Crystal & Symmetry & Theory & Calculated lowest direct band-gap energy E_dir [eV] \\
\hline
TiSnPtS6 & P3m1, #156 & CAM-B3LYP & 3.753 \\